Computed values

LaSCl (P4/nmm, #129) by r²SCAN+rVV10 -> mean Bader charge (La) 2.01 e, mean Bader charge (S) -1.22 e, mean Bader charge (Cl) -0.78 e